Computed values

## Co2N in Cmmm
r2SCAN meta-GGA results
−ε1/ε2 at 633 nm: 0.05
solar absorptivity of the opaque material: 40 %
visible transmittance T_vis at a film thickness of 10 nm: 18 %
spectral width of the indefinite-permittivity range: 0.00 eV
mean ε2 over 800–2500 nm (interband only, no Drude term): 45